Calculations on monoclinic Y₃CS₂ [C2/m, #12] with r2SCAN yield a unit cell volume of 473.5 Å³, a number of formula units Z of 4 and a volume per atom of 19.73 Å³.
Calculations on tetragonal AuCs₅O₂Se [P4/mmm, #123] with HSE06 yield a unit cell volume of 340.0 Å³ and a number of formula units Z of 1.
Calculations on monoclinic YKGeS₃ [P2₁/m, #11] with r2SCAN+rVV10 yield a cell volume (Z = 2) of 296.8 Å³.
Calculations on monoclinic TiHfO₄ [P2/c, #13] with MACE-MPA-0 (machine-learned potential) yield a volume of the conventional unit cell of 155.9 Å³ and a number of atoms in the cell of 12.
With AM05, we obtain for trigonal Zn₂Sc₃Ge [P3̄m1, #164] a unit cell volume of 107.5 Å³ and a number of formula units Z of 1.
Calculations on tetragonal MnV₂ [I4/mmm, #139] with HSE06 yield a volume of the conventional unit cell of 71.79 Å³ and a number of formula units Z of 2.
With r2SCAN+rVV10, we obtain for monoclinic EuSrH₄ [P2₁/m, #11] a unit cell volume of 166.6 Å³ and a number of formula units Z of 2.
Calculations on trigonal RuCoCaO₆ [P312, #149] with r2SCAN+U yield a conventional cell volume of 106.8 Å³ and a number of formula units Z of 1.
With r2SCAN+D3(BJ), we obtain for TaNb6VSe4 [I4mm] a unit cell volume (Z = 2) of 442.2 Å³.
With vdW-DF3-opt2, we obtain for tetragonal Na₂BrI [P4/mmm, #123] a volume of the conventional unit cell of 119.1 Å³ and a number of formula units Z of 1.
With PBEsol, we obtain for tetragonal SiGe [I4̄m2, #119] a unit-cell volume (12 atoms) of 257.5 Å³.
Calculations on tetragonal Cu₂InYO₂Se₂ [P4mm, #99] with r2SCAN yield a conventional cell volume (8 atoms) of 130.5 Å³.
With TM, we obtain for Nb4CN3 [Pm] a unit cell volume of 94.93 Å³ and a number of atoms in the cell of 8.
With HSE06, we obtain for monoclinic OsV₃HfLu₃B₁₆ [Pm, #6] a unit cell volume of 230.4 Å³, a number of formula units Z of 1 and a volume per atom of 9.600 Å³.
Calculations on trigonal In₂GaAs₂Sb [P3m1, #156] with r2SCAN yield a unit-cell volume (6 atoms) of 172.5 Å³.
Calculations on CrMn2Zn [Fm-3m] with r2SCAN yield a cell volume V (16 atoms) of 227.7 Å³.